Simulation summary

When BNbO4 (I41/amd) is calculated with r2SCAN meta-GGA, the lowest optical phonon at the zone centre (negative if imaginary) is 152.0 cm⁻¹, the mean linear thermal expansion coefficient at 300 K is 3.153 10⁻⁶/K, the thermal expansion coefficient across the c axis at 300 K is 3.303 10⁻⁶/K, the thermal expansion coefficient along the c axis at 300 K is 2.852 10⁻⁶/K, the mean Grüneisen parameter at 300 K is 0.930 and the heat capacity at constant pressure at 300 K is 89.52 J/(mol K).